Ag1 Nb1 S4 Ta1 (P3m1)
functional: r2SCAN+rVV10
exfoliation energy: 25.0 meV/Å²
exfoliation energy: 35 meV/atom
exfoliation energy from a better stacking: 27.0 meV/Å²
layer states at Fermi level: 0.34 per eV per atom
layer step in vacuum level: 0.15 eV

Na1 P2 S6 Y1 (C2)
functional: r2SCAN+rVV10
exfoliation energy: 13.4 meV/Å²

Mn2 O6 Pd1 (P-31m)
functional: r2SCAN+U+rVV10
exfoliation energy: 21.9 meV/Å²
exfoliation energy: 54 meV/atom
exfoliation energy from a better stacking: 22.6 meV/Å²
layer ionisation energy: 8.68 eV

molybdenum ditelluride (C2/m)
functional: r2SCAN+rVV10
exfoliation energy: 20.8 meV/Å²
exfoliation energy: 76 meV/atom
layer states at Fermi level: 0.17 per eV per atom
layer band overlap: 0.18 eV
layer work function: 4.69 eV

Ga1 Si4 Te1 (R3m)
functional: r2SCAN+D4
exfoliation energy: 14.6 meV/Å²
exfoliation energy without the dispersion term: 2.9 meV/Å²

Ir1 Ta2 Te6 (C2/m)
functional: r2SCAN+rVV10
exfoliation energy: 30.6 meV/Å²
exfoliation energy: 126 meV/atom
exfoliation energy from a better stacking: 31.3 meV/Å²
layer states at Fermi level: 0.61 per eV per atom
layer work function: 5.10 eV

sodium tetrafluoroantimonate (P21/c)
functional: r2SCAN+rVV10
exfoliation energy: 26.7 meV/Å²
exfoliation energy: 50 meV/atom
exfoliation energy without relaxing the layer: 32.4 meV/Å²

H1 Sc1 Se2 (Pmn21)
functional: r2SCAN+rVV10
exfoliation energy: 17.3 meV/Å²
exfoliation energy: 45 meV/atom
layer ionisation energy: 5.77 eV
layer electron affinity: 4.58 eV

Na1 P15 (P-1)
functional: r2SCAN+rVV10
exfoliation energy: 22.0 meV/Å²
exfoliation energy: 42 meV/atom
layer ionisation energy: 5.65 eV
layer electron affinity: 4.03 eV

Ti2TeS6 (C2/m)
functional: r2SCAN+rVV10
exfoliation energy: 17.2 meV/Å²
exfoliation energy: 63 meV/atom
exfoliation energy from a better stacking: 19.0 meV/Å²

P3 Y4 (R-3m)
functional: r2SCAN+rVV10
exfoliation energy: 111.7 meV/Å²
exfoliation energy: 220 meV/atom
layer states at Fermi level: 0.25 per eV per atom
layer work function: 3.41 eV
layer net moment: 2.07 μB per formula unit

HfSiTe4 (Cmc21)
functional: r2SCAN+rVV10
exfoliation energy: 23.0 meV/Å²
exfoliation energy: 83 meV/atom
layer ionisation energy: 4.93 eV
layer electron affinity: 3.90 eV

Cl1 H2 O2 Yb1 (P21/m)
functional: r2SCAN+rVV10
exfoliation energy: 50.0 meV/Å²
exfoliation energy: 90 meV/atom
layer ionisation energy: 7.54 eV
layer electron affinity: 6.84 eV

VS2 (Fmm2)
functional: r2SCAN+rVV10
exfoliation energy: 20.3 meV/Å²
exfoliation energy: 59 meV/atom
exfoliation energy from a better stacking: 21.7 meV/Å²
layer ionisation energy: 6.30 eV

vanadium(V) oxide (Pnma)
functional: r2SCAN+U+rVV10
exfoliation energy: 15.4 meV/Å²
exfoliation energy without the dispersion term: 2.8 meV/Å²

S1 Se1 Te1 Zr1 (P21/m)
functional: r2SCAN+rVV10
exfoliation energy: 21.9 meV/Å²
exfoliation energy: 56 meV/atom
layer ionisation energy: 4.99 eV

Ta4TeSe4S3 (R3m)
functional: r2SCAN+D4
exfoliation energy: 15.8 meV/Å²
exfoliation energy without the dispersion term: 3.6 meV/Å²

HfSe3 (P21/m)
functional: r2SCAN+D4
exfoliation energy: 16.2 meV/Å²
exfoliation energy without the dispersion term: 5.16 meV/Å²